DFT results

compound; space group; case; method; remark; result
monoclinic Bi3AuS5; C2/m, monoclinic; -; r2SCAN+rVV10; -; "stiffness matrix element C11 56.3 GPa; stiffness matrix element C12 33.5 GPa; stiffness matrix element C13 43.8 GPa; stiffness matrix element C22 81.2 GPa; stiffness matrix element C23 31.0 GPa; stiffness matrix element C33 90.4 GPa"
trigonal Te4As3PI4; P3m1, trigonal; +2.4% strain along [1-100], no Poisson relaxation; HSE06+D3(BJ); -; calculated direct gap Eg,dir 1.446 eV
UAsSe; I4/mmm; -; r2SCAN; "doubtful; without LO-TO splitting"; maximum zone-center phonon frequency (no LO-TO splitting) 189 1/cm
SiO2; I-42d; at 300 K; r2SCAN; -; median speed of heat-carrying phonons 5.6 km s⁻¹